Crystal, Symmetry, Method, Result
BiSbSe3, Cm, PET-OMAD-S+D3(BJ) (machine-learned potential), cell volume V 256.8 Å³; number of atoms in the cell 10
FeGaRh₂O₆, Pmmn, r2SCAN+U, unit-cell volume 213.2 Å³; number of atoms in the cell 20